Calculated properties

compound & symmetry & functional & result \\
\hline
FeGa₃Sc₃Sn₂ & P6̄2m, #189 & DFT (r2SCAN) & ⟨q_Bader⟩(Sc) 1.48 e; ⟨q_Bader⟩(Fe) -0.79 e; ⟨q_Bader⟩(Ga) -0.30 e; ⟨q_Bader⟩(Sn) -1.38 e \\
Ba₂Bi₃ & Pnna, #52 & r2SCAN+rVV10 & ⟨q_Bader⟩(Ba) 1.25 e; ⟨q_Bader⟩(Bi) -0.83 e \\
Br₁₂Sn₇Te & R3̄, #148 & r2SCAN+rVV10 & ⟨q_Bader⟩(Sn) 1.12 e; ⟨q_Bader⟩(Te) -0.75 e; ⟨q_Bader⟩(Br) -0.59 e \\
Ag₄Au₂Sn₃ & C2/m, #12 & DFT (r2SCAN) & ⟨q_Bader⟩(Ag) -0.05 e; ⟨q_Bader⟩(Au) -0.71 e; ⟨q_Bader⟩(Sn) 0.54 e \\